{"compound": "cubic HfPtSi", "space_group": "F-43m, no. 216", "method": "LDA", "zero-frequency electronic refractive index (directional average)": 3.909, "optical anisotropy Δn (ne − no)": 0.000}
{"compound": "smithsonite (ZnCO3)", "space_group": "R-3c, no. 167", "method": "GGA-PBEsol", "zero-frequency electronic refractive index (directional average)": 1.867, "optical anisotropy Δn (ne − no)": -0.255, "expt.": "refractive index = 1.7, size of the birefringence = 0.23 (smithsonite, at 589 nm)"}
{"compound": "rhombohedral ordered Mg0.5Zn0.5Se", "space_group": "R3m, no. 160", "method": "GGA-PBEsol", "zero-frequency electronic refractive index (directional average)": 2.452}